Computed values

Compound & Symmetry & Case & Theory & Result \\
\hline
B2 RhSc & - & on the r2SCAN structure & RPA & cohesion energy 5.82 eV per atom \\
Ga$_4$CoCa$_2$Ge$_2$ & I4/mmm & - & DFT (r2SCAN) & mean Ca Bader volume 14.3 Å^3; mean Co Bader volume 14.4 Å^3; mean Ga Bader volume 16.3 Å^3; mean Ge Bader volume 31.2 Å^3 \\
ZrTeS$_4$ & C2/m & - & r2SCAN+rVV10 shifted to the HSE06 gap & long-wavelength refractive index 3.47; ion-clamped dielectric constant 12.0; refractive index at a wavelength of 589 nm 4.62; birefringence Δn at long wavelengths 1.006; birefringence at 589 nm 1.920; direct absorption onset at α = 1 μm⁻¹ 1.63 eV \\
Mg2Fe3Sn & R-3m & - & DFT (r2SCAN) & logarithmic volume derivative of the magnetic moment 0.58; bulk modulus −V(∂P/∂V) 89.8 GPa \\
Th$_5$GeS$_4$ & Immm & - & DFT (r2SCAN) & volume 24.4 Å³ per atom \\
RuLiCs$_2$Cl$_6$ & P$\bar{3}$m1 & - & r2SCAN+rVV10 & ΔE$_{hull}$ 0.0 meV per atom; cohesive energy of the solid 3.55 eV per atom; ρ$_{calc}$ 3.73 g cm⁻³ \\
U$_2$Tl$_2$LiS$_6$ & C2/m & - & r2SCAN+rVV10 & formation energy -1.33 eV per atom \\
KAg3Sn4Ge3Si3As12 & P1 & - & Boltzmann equation in r2SCAN+rVV10 & fraction of the phonon thermal conductivity carried by interband tunneling at 300 K (r2SCAN BTE) 19.37 %; ratio of largest to smallest principal lattice thermal conductivity at 300 K from the phonon Boltzmann equation at the r²SCAN level 1.18; smallest principal value of the lattice thermal conductivity tensor at 300 K from the Boltzmann transport equation with r²SCAN 0.77 W/m-K; mean fractional phonon linewidth at T = 300 K from r²SCAN Boltzmann transport calculations 1.71 %; orientation-averaged phonon thermal conductivity at 300 K from r²SCAN Boltzmann transport calculations 0.82 W/m-K \\
AuAg$_2$Sb$_4$ & C2/m & - & hybrid DFT (HSE06) & computed E$_g$ 0.00 eV \\
PaHg$_2$F$_6$ & P$\bar{3}$1m & - & DFT (r2SCAN) & distance between the nearest protactinium and fluorine atoms 2.10 angstrom; minimum Hg–Hg interatomic distance 2.90 angstrom \\
TiNb$_2$C$_3$ & Immm & - & DFT-PBEsol & bulk modulus B$_0$ 304 GPa \\
MoMnSr$_2$O$_6$ & C2/c & - & r2SCAN+U & hole eff. mass (13° from c) 0.76 m_0; effective hole mass along a direction tilted 13° from the normal to the b–c plane 0.77 m_0; hole effective mass along the b axis 1.2 m_0 \\